Within MACE-MPA-0 (machine-learned potential), monoclinic silver gold oxide AgAu₅O₄ [C2/m] is found to have a unit cell volume (Z = 2) of 348.2 Å³ and a volume per atom of 17.41 Å³. TaAg3 [I4/mmm] was studied in MACE-MPA-0 (machine-learned potential), where its conventional cell volume (Z = 2) equals 140.9 Å³. Within optPBE-vdW, Cd4S2SeTe [C2/m] is found to have a volume of the unit cell of 382.1 Å³, a number of atoms in the cell of 16 and a volume per atom of 23.88 Å³. Within DFT (r2SCAN), orthorhombic strontium iridium silicide SrIrSi₂ [Cmcm] is found to have a volume of the unit cell (16 atoms) of 314.2 Å³. Within DFT-PBEsol, zinc-blende ZnS is found to have a unit cell volume (Z = 4) of 154.1 Å³. orthorhombic cobalt nickel germanide CoNiGe₂ [Pmc2₁] was studied in DFT-PBE, where its unit cell volume equals 108.0 Å³, its number of formula units Z equals 2 and its volume per atom equals 13.50 Å³. hexagonal thallium yttrium copper selenide Tl₂YCuSe₃ [P6₃/mmc] was studied in r2SCAN+rVV10, where its unit cell volume equals 367.6 Å³, its number of formula units Z equals 2 and its volume per atom equals 26.26 Å³. rhombohedral scandium calcium bismuth oxide ScCa₂BiO₆ [R3] was studied in DFT (r2SCAN), where its unit cell volume (hexagonal axes, Z = 3) equals 396.7 Å³ and its volume per atom equals 13.22 Å³. orthorhombic intermetallic YSc₅Al₆ [Immm] was studied in DFT (r2SCAN), where its volume of the conventional unit cell (Z = 2) equals 475.7 Å³ and its volume per atom equals 19.82 Å³. Within HSEsol, hexagonal intermetallic ZrPt₂Ga [P6₃/mmc] is found to have a cell volume V (8 atoms) of 134.1 Å³. LaMg3Cu8 [R3m] was studied in DFT (r2SCAN), where its unit cell volume (hexagonal axes) equals 549.4 Å³, its number of atoms in the cell equals 36 and its volume per atom equals 15.26 Å³. monoclinic intermetallic PtNiCuAl₂ [Cm] was studied in hybrid DFT (HSE06), where its conventional cell volume (10 atoms) equals 144.9 Å³. Within r2SCAN0, Y2NF3 [I-42d] is found to have a volume of the unit cell of 324.0 Å³ and a number of atoms in the cell of 24. Within hybrid DFT (HSE06), LiNbO3-type ZnPbO₃ [R3c] is found to have a cell volume (hexagonal axes, Z = 6) of 364.5 Å³. trigonal Pb₄Zn₂Se₅Te [P3̄m1] was studied in DFT (r2SCAN), where its unit cell volume equals 317.6 Å³ and its number of formula units Z equals 1. Within r2SCAN+rVV10, orthorhombic cesium copper niobium telluride Cs₂CuNbTe₄ [Fddd] is found to have a unit-cell volume of 2479 Å³ and a number of formula units Z of 8. Within r2SCAN+D3(BJ), rhombohedral La₂SeF₂Cl₂ [R3̄m] is found to have a conventional cell volume (hexagonal axes, Z = 3) of 474.5 Å³. Sr3NiAu [C2/m] was studied in DFT (r2SCAN), where its unit-cell volume equals 696.2 Å³, its number of atoms in the cell equals 20 and its volume per atom equals 34.81 Å³. triclinic strontium calcium gallium phosphide Sr₂CaGa₂P₄ [P1] was studied in DFT-PBEsol, where its conventional cell volume (Z = 2) equals 421.6 Å³. Mo2IrNi [Pmmm] was studied in DFT (r2SCAN), where its volume of the unit cell equals 55.63 Å³ and its number of formula units Z equals 1. cubic Ga₄SbAs₃ [P4̄3m] was studied in DFT (LDA), where its cell volume equals 187.9 Å³ and its number of formula units Z equals 1. LiGaO2 [Fd-3m] was studied in MACE-MPA-0 (machine-learned potential), where its unit cell volume (Z = 16) equals 578.5 Å³. rhombohedral Ti₄CN₃ [R3̄m] was studied in DFT-PBE, where its cell volume (hexagonal axes, Z = 3) equals 233.4 Å³. Within hybrid DFT (HSE06), SrMnO3 [R-3m] is found to have a unit cell volume (hexagonal axes, Z = 9) of 530.5 Å³ and a volume per atom of 11.79 Å³.